K₃Pt₂O₆ (space group R-3) / r2SCAN meta-GGA / hull distance 0.0 meV atom⁻¹ / cohesive energy 3.97 eV per atom / N(E_F) 0.21 per eV per atom / bare Sommerfeld coefficient 5.5 mJ/(mol K²) / mass per unit volume 5.49 g/cm³ / heat of formation with spin-orbit effects included -1.182 eV per atom
Li₃Cu₂PtO₆ (space group C2/m) / r2SCAN meta-GGA / hull distance 42 meV atom⁻¹ / cohesive energy 4.20 eV per atom / N(E_F) 0.35 per eV per atom / bare Sommerfeld coefficient 9.8 mJ/(mol K²) / mass per unit volume 6.65 g/cm³ / heat of formation with spin-orbit effects included -1.268 eV per atom
AgFeO₃ (space group R-3) / r2SCAN+U / hull distance 131 meV atom⁻¹ / N(E_F) 0.14 per eV per atom / bare Sommerfeld coefficient 1.70 mJ/(mol K²) / mass per unit volume 6.23 g/cm³
Ta4RuRh5 (space group P-1) / r2SCAN meta-GGA / hull distance 46 meV atom⁻¹ / cohesive energy 7.06 eV per atom / N(E_F) 0.72 per eV per atom / bare Sommerfeld coefficient 17.0 mJ/(mol K²) / mass per unit volume 14.5 g/cm³ / heat of formation with spin-orbit effects included -0.530 eV per atom
RhV₂S₄ (space group C2/m) / r2SCAN meta-GGA / hull distance 43 meV atom⁻¹ / cohesive energy 4.83 eV per atom / N(E_F) 0.46 per eV per atom / bare Sommerfeld coefficient 7.63 mJ/(mol K²) / mass per unit volume 4.93 g/cm³
La₂B₅ (space group P2₁/c) / r2SCAN meta-GGA / hull distance 14 meV atom⁻¹ / cohesive energy 6.09 eV per atom / N(E_F) 0.28 per eV per atom / bare Sommerfeld coefficient 4.69 mJ/(mol K²) / mass per unit volume 5.49 g/cm³
Co₂Ge₃ (space group C2/c) / r2SCAN meta-GGA / hull distance 99 meV atom⁻¹ / cohesive energy 4.20 eV per atom / N(E_F) 0.32 per eV per atom / bare Sommerfeld coefficient 3.75 mJ/(mol K²) / mass per unit volume 7.61 g/cm³
ZrNbC₂ (space group P4/mmm) / r2SCAN meta-GGA / hull distance 33 meV atom⁻¹ / cohesive energy 7.65 eV per atom / N(E_F) 0.30 per eV per atom / bare Sommerfeld coefficient 2.80 mJ/(mol K²) / mass per unit volume 7.15 g/cm³
TiV2Ir (space group F-43m) / r2SCAN meta-GGA / hull distance 49 meV atom⁻¹ / cohesive energy 5.85 eV per atom / N(E_F) 0.55 per eV per atom / bare Sommerfeld coefficient 5.20 mJ/(mol K²) / mass per unit volume 10.04 g/cm³ / heat of formation with spin-orbit effects included -0.572 eV per atom
Y₂Cu₂Si (space group C2/c) / r2SCAN meta-GGA / hull distance 94 meV atom⁻¹ / cohesive energy 4.58 eV per atom / N(E_F) 0.59 per eV per atom / bare Sommerfeld coefficient 7.00 mJ/(mol K²) / mass per unit volume 5.86 g/cm³
Ti8Ru3Pd (space group P4/mmm) / r2SCAN meta-GGA / hull distance 14 meV atom⁻¹ / cohesive energy 5.57 eV per atom / N(E_F) 0.87 per eV per atom / bare Sommerfeld coefficient 24.7 mJ/(mol K²) / mass per unit volume 7.15 g/cm³
Ca₂Ir₃Zn (space group R-3m) / r2SCAN meta-GGA / hull distance 76 meV atom⁻¹ / cohesive energy 5.00 eV per atom / N(E_F) 0.65 per eV per atom / bare Sommerfeld coefficient 9.18 mJ/(mol K²) / mass per unit volume 11.26 g/cm³ / heat of formation with spin-orbit effects included -0.503 eV per atom